First-principles data

1. Ru2Ir (space group P-6m2): r2SCAN meta-GGA unit cell volume (6 atoms) 82.36 Å³
2. In3 Mn2 Pt1 (space group P4/mmm): MACE-MPA-0 (machine-learned potential) unit cell volume (6 atoms) 107.4 Å³
3. Pt1 Sn8 Zn3 (space group Pm-3m): DFT (PBEsol) unit cell volume (Z = 1) 285.8 Å³
4. Al4 Ba1 Pb1 Se4 Te4 (space group C222): r2SCAN meta-GGA unit cell volume 883.4 Å³, number of formula units Z 2
5. Ba3 O6 Pb1 Sr2 (space group C2): MACE-MPA-0+D3(BJ) (machine-learned potential) unit cell volume 467.8 Å³, number of atoms in the cell 24
6. F2 Hf8 O15 (space group C2/c): r2SCAN meta-GGA unit cell volume 1154 Å³, number of formula units Z 4
7. Sc2SiO5 (space group I41/amd): DFT (PBEsol) unit cell volume 394.7 Å³, number of formula units Z 4
8. C2 Pt1 V5 (space group Immm): DFT (PBEsol) unit cell volume 179.3 Å³, number of formula units Z 2